First-principles data

Crystal & Symmetry & System & Functional & Remark & Defect formation energy with EF halfway between the VBM and CBM [eV] \\
\hline
orthorhombic CaP4O11 & Cmce & V_O, site 16g at 0.13 0.15 0.6, in the growth that favours it most & r2SCAN with HSE06 band edges & further charges may be stable & 0.69 \\
monoclinic scandium(III) sulfide & C2/m & Sc_i, in the growth that favours it most & r2SCAN with HSE06 band edges & - & -1.97 \\
tetragonal ordered Mg0.25Cd0.5Zn0.25Te & I-4 & Zn_Mg, in the growth that favours it most & r2SCAN+rVV10 with HSE06 band edges & - & 0.01 \\
hexagonal DyAl3C3 & P63/mmc & V_C, site 4f at 1/3 2/3 0.09, in the growth that favours it most & r2SCAN with HSE06 band edges & further charges may be stable; By its imaginary polar vibration the perfect crystal would distort at 0 K, and these numbers are for the undistorted form & 0.18 \\
orthorhombic YBiO3 & Pnma & Pb_Bi, in the growth that favours it most & r2SCAN with HSE06 band edges & - & -0.33 \\
monoclinic hafnium molybdate & C2/c & V_Hf, in the growth that favours it most & r2SCAN with HSE06 band edges & - & 7.03 \\
InTa(PO4)2(SO4) & Cc & Cl on O's site, site 4a at 0.44 0.45 0.36, in the growth that favours it most & r2SCAN with HSE06 band edges & - & 1.32 \\
orthorhombic sodium monophosphide & P212121 & Si_P, site 4a at 0.15 0.18 0.12, in the growth that favours it most & r2SCAN with HSE06 band edges & - & 1.47 \\
alpha-BaHf(PO4)2 & - & V_Ba, in the growth that favours it most & r2SCAN with HSE06 band edges & - & -0.03 \\
perovskite strontium hafnium sulfide & Pnma & H_i, in the growth that favours it most & r2SCAN with HSE06 band edges & - & 0.88 \\
sillenite Bi12TiO20 & - & V_Ti, in the growth that favours it most & r2SCAN with HSE06 band edges & further charges may be stable & 1.61 \\
hexagonal K5AuP2 & P63/mmc & Er_Au, in the growth that favours it most & r2SCAN+rVV10 with HSE06 band edges & - & 3.05 \\
rhombohedral barium cyanamide & R-3c & V_Ba, in the growth that favours it most & r2SCAN with HSE06 band edges & further charges may be stable; By its imaginary polar vibration the perfect crystal would distort at 0 K, and these numbers are for the undistorted form & 4.10 \\
CdIn4As4S & R3m & As on S's site, in the growth that favours it most & r2SCAN+rVV10 with HSE06 band edges & - & 0.34 \\
hexagonal Ca2CuZn2P3 & P63/mmc & Cr_Zn, in the growth that favours it most & r2SCAN with HSE06 band edges & further charges may be stable & 0.06 \\
HgZnTe2 & P-4m2 & Li on Hg's site, in the growth that favours it most & r2SCAN+rVV10 with HSE06 band edges & - & 0.06 \\